According to DFT-r2SCAN, Ca2LaGa4 in Immm has a cell volume V (14 atoms) of 354.9 Å³.

At the DFT-r2SCAN level, WAlB in I4₁/amd, #141 shows a unit-cell volume (Z = 8) of 277.0 Å³ and a volume per atom of 11.54 Å³.

According to DFT-PBEsol, delta-WC has a cell volume V of 20.57 Å³ and a number of atoms in the cell of 2.

At the DFT-PBEsol level, Pt₃Li₂ in C2/m, #12 shows a volume of the conventional unit cell of 138.2 Å³ and a number of atoms in the cell of 10.

According to DFT-PBE, UPd2Al3 in P6/mmm has a cell volume of 106.3 Å³ and a number of atoms in the cell of 6.

According to PET-OMAD-S (machine-learned potential), La₃Rh₂CuIn₃ in P6̄2m, #189 has a unit-cell volume of 201.1 Å³ and a number of atoms in the cell of 9.

At the PET-OMat-S (machine-learned potential) level, CSi₄ in C2, #5 shows a unit cell volume (Z = 4) of 312.9 Å³.

At the optB86b-vdW level, RuNi in R3̄m, #166 shows a volume of the unit cell (hexagonal axes, 6 atoms) of 73.40 Å³ and a volume per atom of 12.23 Å³.

At the DFT-PBEsol level, Hf₂TiSiO₈ in I4̄m2, #119 shows a volume of the conventional unit cell (Z = 2) of 275.5 Å³.

According to DFT (LDA), Al₄PAsSb₂ in I4̄, #82 has a volume of the conventional unit cell of 391.5 Å³, a number of formula units Z of 2 and a volume per atom of 24.47 Å³.

According to MS1, Mg₂Hg₂SSe₃ in P3m1, #156 has a volume of the conventional unit cell of 217.2 Å³ and a number of formula units Z of 1.

According to DFT-r2SCAN, La₂Cu₂Al₃Ga₃ in C2, #5 has a unit-cell volume of 384.3 Å³, a number of formula units Z of 2 and a volume per atom of 19.21 Å³.

According to DFT-r2SCAN, LiMg₂Ag in Fm3̄m, #225 has a cell volume V of 293.0 Å³ and a number of atoms in the cell of 16.

At the MACE-MPA-0 (machine-learned potential) level, Mn₄CoPd₁₅ in P4/mmm, #123 shows a unit cell volume of 305.0 Å³, a number of formula units Z of 1 and a volume per atom of 15.25 Å³.

At the PET-OMAD-S (machine-learned potential) level, ZrSiC₂ in P3m1, #156 shows a unit cell volume (Z = 3) of 158.2 Å³.

At the DFT-r2SCAN level, Li₂Pt₂H₃ in Cmmm, #65 shows a volume of the conventional unit cell of 128.0 Å³, a number of formula units Z of 2 and a volume per atom of 9.140 Å³.

According to DFT-r2SCAN, Tl2AgGa3Al4S12 in P21 has a unit cell volume of 1034 Å³ and a number of formula units Z of 2.

According to r2SCAN+U, La₂Ti₂O₃Te₂ in I4/mmm, #139 has a volume of the unit cell of 364.0 Å³, a number of formula units Z of 2 and a volume per atom of 20.22 Å³.

According to DFT-r2SCAN, Bi2O2S in Pnnm (remark: doubtful: the cell may not be fully relaxed) has a unit cell volume (Z = 2) of 177.7 Å³.

According to PET-OMat-S (machine-learned potential), ZrRuRhGa in F4̄3m, #216 has a unit cell volume of 250.7 Å³, a number of formula units Z of 4 and a volume per atom of 15.67 Å³.

According to rSCAN, rock-salt HfN in Fm3̄m, #225 has a cell volume V of 92.50 Å³ and a number of formula units Z of 4.

At the EAM (force field) level, Fe2PtPdNi2 in P4/mmm (remark: doubtful: it relaxed to a cell whose proportions differ from the given one's by over 8%) shows a unit cell volume (Z = 1) of 73.16 Å³.

According to DFT (LDA), RbLiO in F4̄3m, #216 has a volume of the unit cell of 211.3 Å³ and a number of formula units Z of 4.

According to optB88-vdW, Ca₂IrPt₃ in R3̄m, #166 has a volume of the unit cell (hexagonal axes) of 338.9 Å³ and a number of atoms in the cell of 18.